According to r2SCAN, La2Ti2O7 in Cmc21 (remark: signs depend on the cell's orientation) has a Pockels tensor component r33 (electronic part) of -1.38 pm/V, a Pockels tensor component r51 (electronic part) of -1.01 pm/V, a Pockels tensor component r13 (electronic part) of -0.97 pm/V, a Pockels tensor component r23 (electronic part) of 0.20 pm/V and a Pockels tensor component r42 (electronic part) of 0.19 pm/V.
According to r2SCAN+rVV10 with HSE06 band edges, the point defect F_{Te} in tetragonal AlInCu2Te4 in I-42m has a (+1/-1) transition level above the valence band of 0.50 eV and a (+1/-1) transition level below the conduction band of 0.69 eV.
According to PBEsol, Nb3Ni2Si in Fd-3m has a G of 62 GPa and a Young's modulus of 168 GPa.
At the HSE06 level, the point defect Sn_{i} in rutile SnO2 in P4_2/mnm (remark: further charges may be stable) shows a (+1/0) donor level above the valence band of 2.82 eV and a (+1/0) donor level below the conduction band of 0.03 eV.
At the HSE06 level, hexagonal ordered Si0.5Sn0.5 in P6_3mc ((0001) biaxial strain, ε = +2%) shows a mean atomic volume of 28 Å3/atom.
At the r2SCAN level, Cs6BiSbSe6 in R3m (on the lattice of Cs6BiSbTe6) shows a median optical transition energy of 5.465 eV.
According to r2SCAN, orthorhombic PtCuPS2 in Cmc2_1 has a second-order elastic constant C11 of 209 GPa, a second-order elastic constant C12 of 110 GPa, a second-order elastic constant C13 of 65.7 GPa, a second-order elastic constant C22 of 201 GPa, a second-order elastic constant C23 of 67.7 GPa and a second-order elastic constant C33 of 274 GPa.
At the r2SCAN+SOC level, Pb2CuCl6 in P21/c shows a Cu orbital moment for magnetization along [104] of 0.022 μ_B and a m_L(Cu) with the spin axis along [1 0 0.26] of 0.040 μ_B.
According to r2SCAN, tetragonal AlBe2LiS4 in I-4 has a K_0 of 76 GPa.
According to HSE06, tetragonal ScLaO2S in P4mm has a calculated VBM–CBM gap of 4.4 eV.
At the r2SCAN+rVV10 with HSE06 band edges level, Fm-3m Rb2TeCl6(100) on P21 HfZrO4(001) [ferroelectric hafnia (100)] shows a valence band offset ΔE_v (positive if lower in HfZrO4) of 0.840 eV and a conduction band offset ΔE_c (positive if lower in HfZrO4) of -1.80 eV.
At the HSE06 level, monoclinic Sc2YNa3Te6 in C2/m shows a calculated direct gap E_g^dir of 2.32 eV, a calculated electronic band gap E_g with SOC included of 1.22 eV and a calculated minimum vertical band gap in the presence of SOC of 2.00 eV.